## C₂₄H₂₈LiN₈PrS₄ (I4̄, No. 82)
r2SCAN+rVV10 results
energy separation between the two highest valence bands: 0.04 eV

## Bi₄CaSrBa₂Li₄ (C2/m, No. 12)
AM05 results
remark: doubtful: it includes the strain energy of another functional's geometry
E_form: -0.89 eV atom⁻¹